Calculated properties

[PET-OMat-S+D3(BJ) (machine-learned potential)] SnHfSSe₃ in P3m1: unit cell volume (6 atoms) = 145.0 Å³
[r²SCAN] Ni₅Si in Amm2: unit-cell volume = 126.0 Å³, number of formula units Z = 2, volume per atom = 10.50 Å³
[LDA] SiH in P3̄m1: unit cell volume (Z = 2) = 59.87 Å³, volume per atom = 14.97 Å³
[PBEsol] Pb₂RuLiO₆ in I4/m: conventional cell volume = 237.0 Å³, number of atoms in the cell = 20, volume per atom = 11.85 Å³